{"formula": "CdS", "sg": "P6_3mc, #186", "xc": "r²SCAN with spin–orbit coupling", "undoped conductivity over relaxation time (900 K) [×10¹⁸ per Ω m s]": 0.00031}
{"formula": "Ti2MnRh", "sg": "P4/mmm, #123", "xc": "r²SCAN", "superconducting temperature at other mu star (0.10) [K]": 0.00, "superconducting temperature at other mu star (0.16) [K]": 0.00}
{"formula": "Zn2HgSe2Te", "sg": "Cm", "xc": "PET-MAD-S 1.6 (machine-learned potential)", "volume [Å³/atom]": 26.7}
{"formula": "TiNbGeC", "sg": "P-3m1, #164", "xc": "PBEsol", "phonon-limited resistivity at 300 K [μΩ cm]": 17.9}
{"formula": "Ba3In4Ge4", "sg": "Immm, #71", "xc": "r²SCAN", "unscreened plasma energy of free electrons [eV]": 3.41, "least unscreened plasma energy over polarisations [eV]": 2.99, "lowest plasmon [eV]": 10.82, "plasmonic quality −ε1/ε2 at 633 nm": 0.11, "sunlight absorbed by an opaque piece [%]": 41, "daylight through a 10 nm film [%]": 21}
{"formula": "MgAgSn", "sg": "F-43m, #216", "xc": "r²SCAN", "energy of formation [eV/atom]": -0.15}
{"formula": "Sr2ScSbO6", "sg": "I4/m, #87", "case": "-0.8% (110) biaxial strain", "xc": "PBEsol", "calculated smallest direct gap [eV]": 3.834}
{"formula": "Cu2SiSe3", "sg": "Cc, #9", "case": "vacancy on the Si sublattice", "xc": "HSE06", "remark": "further charges may be stable", "transition level above valence band (0/-1) [eV]": 0.33, "transition level below conduction band (0/-1) [eV]": 1.07, "transition level above valence band (-1/-2) [eV]": 0.57, "transition level below conduction band (-1/-2) [eV]": 0.83, "transition level above valence band (-2/-3) [eV]": 1.17, "transition level below conduction band (-2/-3) [eV]": 0.23}
{"formula": "Sr3RuO6", "sg": "P2_1/c, #14", "xc": "r²SCAN", "shear modulus [GPa]": 42}
{"formula": "PuRh2Si2", "sg": "I4/mmm, #139", "case": "+3% (100) biaxial strain", "xc": "HSE06", "remark": "not the ground state", "calculated band gap [eV]": 0.00}
{"formula": "film of AgAlTe2(101) (I-42d) on Sr3GaN3(10-11) (P6_3/m)", "xc": "r²SCAN+rVV10", "work of separation [J/m²]": 1.20, "shortest distance across [Å]": 1.76, "interface dipole [eV]": 2.60}
{"formula": "Zr3Bi", "sg": "P2_1/m, #11", "xc": "r²SCAN", "wavelength (dip in reflectance) [nm]": 400, "reflectance (dip in reflectance) [%]": 47}